DFT results

Calculations on orthorhombic W$_{3}$Mo in No. 65 with PBEsol yield a volume of 15.6 Å³/atom.
With r²SCAN+rVV10, we obtain for rhombohedral Sr$_{4}$SnTe$_{5}$ in No. 166 a volume of 36.1 Å³/atom.
Calculations on cubic TiFe$_{4}$Au in No. 216 with r2SCAN yield a volume of 13.4 Å³/atom.
With r²SCAN+U, we obtain for orthorhombic ZnV$_{3}$O$_{7}$ in No. 62 a volume of 12.2 Å³/atom.